1. neodymium bismuth aluminum oxide NdBiAl2O6 (space group Imm2, #44): the Bethe-Salpeter equation (on r²SCAN's bands, from G0W0's gap) (remark: 4f levels left out) calculated first bright exciton energy (based on the G0W0 gap) 4.71 eV